According to HSE06, NiWB2 (Pm) has an electronic density of states near the Fermi level (within about 0.4 eV) of 0.282 states/eV per atom, a maximum zone-centre vibrational frequency of the computational cell of 755.0 cm⁻¹ and an E_mix (ref. WB and NiB, both Cmcm) of 65.41 meV/atom.